Crystal & Symmetry & Theory & Unit cell volume (92 atoms) [Å³] \\
\hline
C7H8ClN3O4 & Cc & r2SCAN+rVV10 & 912.6 \\